Simulation summary

| compound | space group | functional | result |
|---|---|---|---|
| rhombohedral indium gallium oxide In3GaO6 | R3, no. 146 | DFT (PBEsol) | unit cell volume (hexagonal axes, 30 atoms) 358.3 Å³ |
| tetragonal calcium molybdenum oxide CaMoO4 | I41/a, no. 88 | PET-OMAD-S (machine-learned potential) | volume of the conventional unit cell 306.2 Å³; number of formula units Z 4 |
| orthorhombic V5Fe intermetallic | Cmmm, no. 65 | DFT (PBEsol) | volume of the conventional unit cell 147.4 Å³; number of atoms in the cell 12 |
| corundum-type Rh2O3 | - | r2SCAN meta-GGA | unit-cell volume (hexagonal axes) 317.4 Å³; number of formula units Z 6 |